Q: What does DFT-r2SCAN give for Ba3MgTa2O9 in P-3m1 (at 300 K)?
A: The intragrain lattice thermal conductivity along a for a grain size of 100 nm is 4.6 W/(m K), the κL along b in a single 100 nm grain is 4.6 W/(m K) and the lattice contribution to the thermal conductivity along c within one grain of size 100 nm is 3.8 W/(m K).